Ge–O glass (33.3 at.% Ge and 66.7 at.% O), Bi replacing Ge by HSE06 (remark: this method failed its lab check; a learned potential made the glass) => standard deviation of the thermodynamic transition level ε(+1/0) with respect to the VBM, over sites 0.48 eV, standard deviation of the thermodynamic transition level ε(0/-1) with respect to the VBM, over sites 0.49 eV, standard deviation of the thermodynamic transition level ε(+1/-1) with respect to the VBM, over sites 0.24 eV
β-MoSi2, Ga replacing Si by HSE06 => ε(0/-1) − E_v 0.00 eV, E_c − ε(0/-1) 0.54 eV
La2Pt3AuZn4 (space group P-4m2) by r²SCAN => interband imaginary permittivity ε″ at 0.5 eV 82, interband imaginary permittivity ε″ at 0.75 eV 55, interband imaginary permittivity ε″ at 1 eV 35, interband imaginary permittivity ε″ at 1.25 eV 21, interband imaginary permittivity ε″ at 1.5 eV 19, interband imaginary permittivity ε″ at 2 eV 11
MnNiIr2 (space group #123) by r²SCAN => Re(ε) at 633 nm -7.9, ε″(633 nm) 36